K2Pt2In in C2/c, (11-1) surface / RPBE (remark: on (11−1), C next to Pt, O to In and K) / DFT-RPBE CO2 dissociation barrier starting from the gas-phase molecule 0.44 eV / RPBE energy of CO2 fragments coadsorbed on neighboring sites -0.08 eV / RPBE transition-state energy for CO2 dissociation 0.44 eV